First-principles data

crystal & space group & functional & result \\
\hline
CInTi2 MAX phase & - & revPBE+D3 & unit cell volume 115.1 Å³; number of formula units Z 2; volume per atom 14.39 Å³ \\
BeHF & Cmc21 & r2SCAN+rVV10 & unit cell volume 104.3 Å³; number of formula units Z 4; volume per atom 8.690 Å³ \\
xenotime O4PY & - & r2SCAN & unit cell volume (Z = 4) 287.3 Å³ \\
BC5Ca3Y & Pm, no. 6 & r2SCAN & unit cell volume (Z = 1) 146.6 Å³; volume per atom 14.66 Å³ \\
CoNiSe2 & R-3m, no. 166 & MS-PBEl & unit cell volume (hexagonal axes, Z = 3) 218.5 Å³ \\
As4Au4CaSr & C2/m, no. 12 & PBEsol & unit cell volume 424.0 Å³; number of formula units Z 2 \\
Sc3Ti6C8 & P-31m & r2SCAN & unit cell volume 394.4 Å³; number of atoms in the cell 34 \\
MgZnPI & Pmm2 & PBEsol & unit cell volume 109.1 Å³; number of formula units Z 1 \\
Sr4SbAsBr2 & I-4m2 & SOGGA & unit cell volume 527.4 Å³; number of formula units Z 2 \\
Ag3In5 & Pmmm, no. 47 & PET-MAD-S 1.6 (machine-learned potential) & unit cell volume (Z = 1) 173.0 Å³; volume per atom 21.63 Å³ \\
CaPb2Te3 & C2/m, no. 12 & PET-MAD-S 1.6 (machine-learned potential) & unit cell volume 821.4 Å³; number of atoms in the cell 24 \\
L12 Al3Sc & Pm-3m, no. 221 & PBEsol & unit cell volume (Z = 1) 67.51 Å³; volume per atom 16.88 Å³ \\
AgCaCu2Ni2 & Imm2, no. 44 & vdW-DF2 & unit cell volume (12 atoms) 191.6 Å³ \\
BiF3 & P-3m1, no. 164 & r2SCAN+rVV10 & unit cell volume 65.08 Å³; number of atoms in the cell 4; volume per atom 16.27 Å³ \\
CuF4In & R-3m, no. 166 & PBE & unit cell volume (hexagonal axes) 232.0 Å³; number of atoms in the cell 18 \\
stannite CdCu2GeS4 & - & HSE06 & unit cell volume (Z = 2) 321.9 Å³ \\